First-principles data

1. CdBeSe2 (I-42d, #122): DFT (r2SCAN) conduction-band Fröhlich electron–phonon coupling constant 0.535, electron-polaron binding energy Eb 17 meV, electron-polaron mass m_pol 0.20 m0, hole–LO-phonon Fröhlich coupling αh 0.904, binding energy of the hole polaron 30 meV